Simulation summary

BaSrLa2F10 [I4/mmm] was studied in SevenNet-l3i5 (machine-learned potential) (remark: doubtful: the cell and its end members may not have kept one structure), where its ΔE_mix vs. P4/mmm BaLaF₅ and P4/mmm SrLaF₅ equals 3.856 meV per atom.